Compound	Symmetry	Method	Remark	Energy of mixing from InBiO4 and InPO4 in the Cmmm structure [meV/atom]
In2BiPO8	Immm	RPA@r2SCAN	doubtful: the cell and its end members may not have kept one structure	41.52